{"formula": "cubic FeCo2Zn", "sg": "Fm-3m, No. 225", "xc": "BEEF-vdW", "elastic stiffness coefficient c12 [GPa]": 148.3, "elastic stiffness coefficient c44 [GPa]": 131.8, "largest local magnetic moment (spin contribution) [μ_B]": 2.667, "VRH Poisson's ratio": 0.320}